First-principles data

- TaRh2Si (I4/mmm): r2SCAN resistivity times mean free path along worst axis 13.9 ×10⁻¹⁶ Ω m²
- ThRhP (P63/mmc): r2SCAN resistivity times mean free path along worst axis 53.2 ×10⁻¹⁶ Ω m²
- Ir2NpB2C (I4/mmm): r2SCAN resistivity times mean free path along worst axis 15.5 ×10⁻¹⁶ Ω m², spin polarisation of current 4 %
- GaIn5Ag6 (Immm): r2SCAN resistivity times mean free path along worst axis 11.9 ×10⁻¹⁶ Ω m²
- Pd2Rh3B2 (C2/m): r2SCAN resistivity times mean free path along worst axis 17.0 ×10⁻¹⁶ Ω m², spin polarisation of current 5 %
- MnFe14Si (Cmmm): r2SCAN resistivity times mean free path along worst axis 14.3 ×10⁻¹⁶ Ω m², spin polarisation of current 41 %
- Al3Co7 (C2/m): r2SCAN resistivity times mean free path along worst axis 14.6 ×10⁻¹⁶ Ω m², spin polarisation of current 82 %
- Al3PtCa3 (C2/m): r2SCAN resistivity times mean free path along worst axis 41.0 ×10⁻¹⁶ Ω m²
- UFe2P2 (I4/mmm): r2SCAN resistivity times mean free path along worst axis 15.0 ×10⁻¹⁶ Ω m², spin polarisation of current 22 %
- Pt3Mg5 (C2/m): r2SCAN resistivity times mean free path along worst axis 18.5 ×10⁻¹⁶ Ω m²
- Ga3Pd4Mg (R-3m): r2SCAN resistivity times mean free path along worst axis 18.7 ×10⁻¹⁶ Ω m²
- TbIrIn (P-62m): r2SCAN resistivity times mean free path along worst axis 30.6 ×10⁻¹⁶ Ω m²
- SnAu6Pd2 (P42/mnm): r2SCAN resistivity times mean free path along worst axis 16.4 ×10⁻¹⁶ Ω m²
- InAuPt4 (P21/m): r2SCAN resistivity times mean free path along worst axis 12.8 ×10⁻¹⁶ Ω m²
- Cu2O2F (I4/mmm): r2SCAN resistivity times mean free path along worst axis 38.4 ×10⁻¹⁶ Ω m²
- Zn3Cu6Si (P21/m): r2SCAN resistivity times mean free path along worst axis 15.6 ×10⁻¹⁶ Ω m²
- AgPt3Y2Si4 (P-4m2): r2SCAN resistivity times mean free path along worst axis 21.8 ×10⁻¹⁶ Ω m²
- UPt (Cmcm): r2SCAN resistivity times mean free path along worst axis 24.0 ×10⁻¹⁶ Ω m²
- CuPdHf (P4/nmm): r2SCAN resistivity times mean free path along worst axis 22.4 ×10⁻¹⁶ Ω m²
- InAg2RhSc4 (R-3m): r2SCAN resistivity times mean free path along worst axis 17.4 ×10⁻¹⁶ Ω m²
- AlNiAu2 (P4/mmm): r2SCAN resistivity times mean free path along worst axis 17.8 ×10⁻¹⁶ Ω m²
- Sn2Ti3HfC2 (P3m1): r2SCAN resistivity times mean free path along worst axis 30.2 ×10⁻¹⁶ Ω m²
- GaCu3Sr2Ge4 (P-4m2): r2SCAN resistivity times mean free path along worst axis 41.3 ×10⁻¹⁶ Ω m²
- Zr5H8 (I4/m): r2SCAN resistivity times mean free path along worst axis 20.7 ×10⁻¹⁶ Ω m²